Crystal; Space group; Case; Method; Remark; Result; measured
AgF; P6_3/mmc; -; r²SCAN; -; "density ρ 7.43 g/cm³; formation energy ΔE_cp relative to the most competing phases -18 meV atom⁻¹; cohesive energy per atom 3.03 eV per atom"; AgF (Fm-3m): density 7.076 g/cm³ (293 K), cohesive energy 136 kcal/mol (six-coordinate structure)
Ga2NiSc; Cmcm; -; r²SCAN; -; "average linear thermal expansion coefficient at 100 K 7.8 10⁻⁶/K; average linear thermal expansion coefficient at 200 K 11.4 10⁻⁶/K; average linear thermal expansion coefficient at 300 K 12.4 10⁻⁶/K; average linear thermal expansion coefficient at 400 K 12.8 10⁻⁶/K; average linear thermal expansion coefficient at 500 K 13.0 10⁻⁶/K; average linear thermal expansion coefficient at 700 K 13.1 10⁻⁶/K"; -
(103)-oriented VTa3AsP3 surface; Pmm2; -; GGA-PBEsol; -; surface energy γ 2.45 J/m2; -
BaZn12; I4/mmm; -; r²SCAN; -; "elastic stiffness constant C11 140 GPa; elastic stiffness constant C12 14.7 GPa; elastic stiffness constant C13 48.3 GPa; elastic stiffness constant C33 101 GPa; elastic stiffness constant C44 32.3 GPa; elastic stiffness constant C66 42.3 GPa"; -
Ce2C3N6; C2/m; -; r²SCAN; the magnetic order is undecided; magnetic moment per atom 0.18 Bohr magnetons per atom; -
La2AuP2O; C2/m; holes; HSE06+SOC; -; "300 K Seebeck coefficient when doped to 1e+18 carriers per cubic centimeter 232 μV K⁻¹; 300 K Seebeck coefficient when doped to 1e+19 carriers per cubic centimeter 243 μV K⁻¹; 300 K Seebeck coefficient when doped to 1e+20 carriers per cubic centimeter 85 μV K⁻¹"; -
NbAs; P-6m2; -; r²SCAN; -; density of electronic states at ε_F 0.18 per eV per atom; -
Ga4RhSc5; P4/mmm; -; r²SCAN; -; "hyperbolic window width 0.00 eV; avg. Im ε_inter for λ from 800 to 2500 nm 32"; -